With r²SCAN+U shifted to the HSE06 gap, we obtain for Fe₁₄O₁₅ (P-1) a calculated onset above band gap of 0.01 eV, an onset of direct absorption at 10 per μm of 1.95 eV, a direct absorption at 589 nm of 7.9 per μm and an efficiency of an ideal solar cell 0.5 μm thick by direct absorption of 20.8 %.

With r²SCAN+rVV10 shifted to the HSE06 gap, we obtain for CeIClF (R3m) a refractive index at long wavelengths of 1.83, an electronic permittivity of 3.35, a refractive index at 589 nm of 1.86, a birefringence at long wavelengths of 0.004, a birefringence at 589 nm of 0.005 and a Abbe number of 43.

Calculations on Zn₂HgO₃ (Fdd2) with SevenNet-0 (machine-learned potential) yield a shear modulus (Hill average) of 27.50 GPa, a Young's modulus (Hill average) of 76.34 GPa and a Poisson's ratio (Hill average) of 0.388.

With r²SCAN+rVV10, we obtain for BiIn₃Ba (I4mm) an interband ε2 (0.5 eV) of 47, an interband ε2 (0.75 eV) of 37, an interband ε2 (1 eV) of 41, an interband ε2 (1.25 eV) of 35, an interband ε2 (1.5 eV) of 30 and an interband ε2 (2 eV) of 25.

Calculations on CoZnGe₂O₆ (P-1) with r²SCAN+U yield a log moment slope with log volume of 0.02 and a hydrostatic bulk modulus of 94.1 GPa.

Calculations on ZnBa₂N₂ (I4/mmm) with r²SCAN shifted to the HSE06 gap yield a refractive index at long wavelengths of 2.47, an electronic permittivity of 6.11, a refractive index at 589 nm of 2.72, a birefringence at long wavelengths of 0.653, a birefringence at 589 nm of 0.510 and an onset of direct absorption at 1 per μm of 1.57 eV.

Calculations on FeMg₂SbO₆ (R3) with r²SCAN+U yield a highest phonon frequency of 734 cm-1, a highest longitudinal phonon frequency at gamma of 727 cm-1, a mean phonon frequency of 392 cm-1, a Debye temperature of the mean phonon frequency of 752 K, a widest phonon gap of 53 cm-1 and a zero point energy of 72.9 meV/atom.

With DFT (r2SCAN), we obtain for CdRaAs₂O₇ (P-1) an electrons per atom (filled shells, O 2p) of 5.1 and a band centre from the valence band top (filled shells, O 2p) of -2.11 eV.